Calculated properties

r²SCAN gives monoclinic Hf2ZrPd4As4 (Pm, No. 6) a single-crystal elastic constant C11 of 177 GPa, a single-crystal elastic constant C12 of 104 GPa, a single-crystal elastic constant C13 of 90.0 GPa, a single-crystal elastic constant C22 of 202 GPa, a single-crystal elastic constant C23 of 113 GPa and a single-crystal elastic constant C33 of 244 GPa.

HSE06 gives Sn2PbSi (C2) a wavenumber of the lowest-lying optical phonon at the Brillouin zone centre (negative if imaginary) of 34.74 1/cm.

r2SCAN+U predicts that orthorhombic manganese(III) oxyhydroxide (Pnma, No. 62) (T = 300 K) has a lattice thermal conductivity (κ_l) along [100] of 7.8 W m⁻¹ K⁻¹, a lattice thermal conductivity along the b axis of 49 W m⁻¹ K⁻¹ and a κ_L,c of 12 W m⁻¹ K⁻¹.

r2SCAN shifted to the HSE06 gap predicts that tetragonal bismuth zinc titanate (P4mm, No. 99) has an optical absorption edge at 1 μm⁻¹ (direct transitions only) of 3.41 eV, a calculated absorption threshold measured from the band-gap energy of 0.84 eV, an optical absorption edge at 10 μm⁻¹ (direct transitions only) of 3.66 eV, a coefficient of direct absorption for 589 nm light of 0.00 per μm and a maximum theoretical PV efficiency for a 0.5-micrometer-thick absorber (direct absorption only) of 1.2 %.

PBEsol+SOC gives cubic MnFePdGa (F-43m, No. 216) a DOS within ~0.2 eV of E_F of 0.567 states/eV per atom, a largest atomic spin magnetic moment of 3.037 μB and a largest magnitude of the atomic orbital moment μ_L of 0.019 μB.

r2SCAN+U predicts that Fe2O(PO4) (Pnma) has a density of states effective mass for electrons of 27 m_0, an electron effective density of states (Nc) at 300 K of 3.5e+21 cm^-3, an energy offset of the next same-spin conduction band of 0.00 eV, a hole mass of 25 m_0, a DOS effective mass m*_DOS (holes) of 10 m_0 and a VB effective density of states at 300 K of 7.9e+20 cm^-3.

r2SCAN with spin–orbit coupling predicts that orthorhombic Ag3NbSe2S2 (Cmm2, No. 35) has an electrical conductivity per relaxation time σ/τ of the undoped material at 900 K of 0.00041 ×10¹⁸ per Ω m s.

r2SCAN shifted to the HSE06 gap with spin–orbit coupling gives orthorhombic PbYCuSe2S (Cmcm, No. 63) a calculated absorption threshold measured from the band-gap energy of 0.30 eV, an optical absorption edge at 10 μm⁻¹ (direct transitions only) of 2.39 eV, a coefficient of direct absorption for 589 nm light of 0.00 per μm and a maximum theoretical PV efficiency for a 0.5-micrometer-thick absorber (direct absorption only) of 14.9 %.

MGGAC gives rhombohedral SnPbSi4CGe5 (R3, No. 146) a DOS within ~0.4 eV of E_F of 0.068 states/eV per atom.

r²SCAN predicts that orthorhombic Zr2TaRu (Imm2, No. 44) has a mean atomic volume of 19 Å^3/atom.

PET-OMAD-S (machine-learned potential) predicts that η-AuSn4 (Ccce, No. 68) (ε_[100] = +0.8%, uniaxial) has a wavenumber of the lowest-lying optical phonon at the Brillouin zone centre (negative if imaginary) of 32.27 1/cm.

r2SCAN+rVV10 gives Ir2NiAg2 (R-3m) a net spin moment of 0.1 μB/atom.

r2SCAN with spin–orbit coupling gives Pd2P2O7 (C2/c) (remark: The undoped crystal's own electrons and holes change the coefficient by 10 μV/K or more up to 10¹⁹ per cm³ at 900 K, and the second set's often at heavier doping and lower temperature too. Those values, of which some even have their sign reversed, hang on the gap, and on giving electrons and holes the same relaxation time. r2SCAN usually makes a gap too narrow. HSE06 gives these bands a gap of 2.85 eV; The holes are so heavy that they may hop rather than move in bands, which the calculation assumes) a S_undoped(600 K) of -873 μV K⁻¹ and a S_undoped(900 K) of -609 μV K⁻¹.

r2SCAN with HSE06 band edges predicts that the O_i defect in X1-lutetium orthosilicate (at the allowed chemical potentials that minimize its formation energy) (remark: further charges may be stable) has a midgap formation energy of 1.25 eV.

r²SCAN predicts that Li3NpV2Se6 (P-1) has a calculated E_gap of 0.3 eV.

r²SCAN gives tetragonal NbIrCuAl (P4_2/mmc, No. 131) a DOS within ~0.2 eV of E_F of 0.473 states/eV per atom.

HSE06 predicts that trigonal LaYGa2Zn2 (P-3m1, No. 164) has a calculated E_gap of 0.0 eV.

r2SCAN+U gives the (10-14) surface of ilmenite-type MnSnO3 (R-3) (ending in O over 2 O) a half the trace of the surface stress tensor (tensile positive) of 2.2 N/m.

r2SCAN with spin–orbit coupling gives mobile holes (h⁺) in monoclinic AgCuTiTe3 (C2/m, No. 12) (remark: The undoped crystal's own electrons and holes change the coefficient by 10 μV/K or more up to 10¹⁹ per cm³ at 300 K, up to 10²⁰ at 600 K and up to 10²⁰ at 900 K, and the second set's often at heavier doping and lower temperature too. Those values hang on the gap, and on giving electrons and holes the same relaxation time. r2SCAN usually makes a gap too narrow. HSE06 gives these bands a gap of 0.46 eV) a thermoelectric power (TEP) at 900 K with doping of 1e+18 per cubic centimetre of 40 μV K⁻¹, a thermoelectric power (TEP) at 900 K with doping of 1e+19 per cubic centimetre of 45 μV K⁻¹, a thermoelectric power (TEP) at 900 K with doping of 1e+20 per cubic centimetre of 85 μV K⁻¹ and a thermoelectric power (TEP) at 900 K with doping of 1e+21 per cubic centimetre of 113 μV K⁻¹.

r2SCAN (on a learned potential's structures, which DFT didn't relax again where its forces were small, with any size correction from that potential's own relaxations) gives monoclinic Y3V4O12 (P2_1, No. 4) (ion: Cu, by: interstitial, directions: 1) an interstitial Cu migration barrier along the lowest-energy path of 4.39 eV.

r²SCAN gives monoclinic Ti3NbGa (P2_1/m, No. 11) a Nb-site V_zz of -4.49 ×10²¹ V/m², an asymmetry parameter η of the Nb EFG tensor of 0.48, an unsigned quadrupole coupling constant (QCC) of Nb of 34.7 MHz, a position of the highest-frequency peak in the niobium NQR spectrum of 5.68 MHz, a Ga-site V_zz of -2.18 ×10²¹ V/m² and an asymmetry parameter η of the Ga EFG tensor of 0.74.

r2SCAN with hybrid band edges predicts that amorphous Ti0.8Ga0.2O1.9 on InGaAs2 (remark: a learned potential made the glass; this method failed its lab check) has a CBO (insulator − the semiconductor) of 1.596 eV and a VBO (semiconductor − the insulator) of 2.717 eV.

r²SCAN gives orthorhombic Au3Ga2 (Pnma, No. 62) a number of 5d electrons per gold atom in filled states of 9.6, an Au 5d-band center vs. E_F (occupied states) of -5.05 eV, a number of 4s electrons per gallium atom in filled states of 1.4, a Ga 4s-band center vs. E_F (occupied states) of -6.64 eV, a number of 4p electrons per gallium atom in filled states of 2.2 and a Ga 4p-band center vs. E_F (occupied states) of -4.08 eV.

HSE06 gives CaNbWO6 (Pc) a calculated minimum vertical gap between the valence and conduction bands of 1.31 eV.

r2SCAN with HSE06 band edges gives a film of VSi2 on InAs(110) (remark: this method failed a lab check: a barrier's change between two contacts on one III–V crystal; this method failed a lab check: a barrier's change between two nitrides or other such compounds on Si or Ge) an electron Schottky barrier of -0.654 eV and a hole Schottky barrier of 0.903 eV.

HSE06 gives monoclinic Na2Mn2TiS6 (C2/m, No. 12) a calculated E_gap of 1.3 eV.

HSE06+BSE gives monoclinic LaY3O8 (Cm, No. 8) (remark: doubtful) a binding energy of the first direct exciton of 1.722 eV, an optical gap (lowest bright exciton) of 3.610 eV and a refractive index at λ = 589 nm from the Bethe–Salpeter equation of 1.995.

r2SCAN+rVV10 predicts that tetragonal MgAl2Te4 (I-4, No. 82) has a mean on-site force constant Φ_ii of Mg of 79 N/m, a mean on-site force constant Φ_ii of Al of 137 N/m and a mean on-site force constant Φ_ii of Te of 107 N/m.

HSE06 with spin–orbit coupling predicts that electron transport in orthorhombic MgCd2Se2S (Cmc2_1, No. 36) has a max. power factor/τ (T = 300 K) of 1.7 ×10¹⁰ W/(m K² s), a max. power factor/τ (T = 600 K) of 4.7 ×10¹⁰ W/(m K² s) and a max. power factor/τ (T = 900 K) of 8.4 ×10¹⁰ W/(m K² s).

r2SCAN with spin–orbit coupling gives mobile holes (h⁺) in tetragonal LaAg5F8 (I-4m2, No. 119) (remark: The undoped crystal's own electrons and holes change the coefficient by 10 μV/K or more up to 10¹⁹ per cm³ at 900 K, and the second set's often at heavier doping and lower temperature too. Those values hang on the gap, and on giving electrons and holes the same relaxation time. r2SCAN usually makes a gap too narrow. HSE06 gives these bands a gap of 2.62 eV; The holes are so heavy that they may hop rather than move in bands, which the calculation assumes) a thermoelectric power (TEP) at 900 K with doping of 1e+18 per cubic centimetre of 42 μV K⁻¹, a thermoelectric power (TEP) at 900 K with doping of 1e+19 per cubic centimetre of 618 μV K⁻¹, a thermoelectric power (TEP) at 900 K with doping of 1e+20 per cubic centimetre of 434 μV K⁻¹ and a thermoelectric power (TEP) at 900 K with doping of 1e+21 per cubic centimetre of 235 μV K⁻¹.

PBEsol gives tetragonal CaZr4N5 (I4/m, No. 87) a wavenumber of the lowest-lying optical phonon at the Brillouin zone centre (negative if imaginary) of 170.6 1/cm.

r²SCAN gives orthorhombic WCoSi (Pnma, No. 62) a logarithmic volume derivative of the magnetic moment of 14.2 and a K of 271 GPa.